[r2SCAN] LaNi2Pt (space group R-3m): formation energy per atom = -0.56 eV/atom